{"compound": "monoclinic AlMn2N3", "space_group": "Cm", "method": "r2SCAN+rVV10", "magnetic moment per formula unit [μB]": 0.00}